First-principles data

compound; space group; system; method; unpaired-spin count for q = +1; unpaired-spin count for q = 0; unpaired-spin count for q = -1
CaO₂; C2/c, no. 15; Cl substitutional on O (Cl_{O}); r2SCAN with HSE06 band edges; 0.00; 1; 0.00